ZrVInC in P-3m1; MS-PBEl (remark: doubtful: it includes the strain energy of another functional's geometry); E_f: -0.53 eV per atom
NbW4 in C2/m, (100) surface, 6.5 Å film; HSE03 (remark: doubtful: it includes the strain energy of another functional's geometry); E_surf: 4.00 J/m²
Ni2GaSe3 in Cc; r2SCAN; V/N: 20.8 Å³ per atom
RbC₆O₂Br₄ in P2₁2₁2₁; r²SCAN shifted to the HSE06 gap; refractive index extrapolated to infinite wavelength: 1.87; high-frequency dielectric constant ε∞: 3.50; refractive index n (λ = 589 nm): 1.96; optical birefringence (λ → ∞): 0.371